Computed values

Fe₄RhIr (C2/m) by r2SCAN (remark: metallic, and in good metals electrons carry most of the heat) => ratio of bulk to shear moduli (K/G) 2.15, longitudinal sound velocity vL 5.54 km/s, S-wave velocity VS 2.97 km/s, mean sound velocity vm 3.32 km/s, characteristic Debye temperature Θ 421 K, minimum phonon thermal conductivity 1.2 W/(m·K)
Tl₆WO₁₂ (R3̄) by HSE06 => calculated band-gap energy 1.4 eV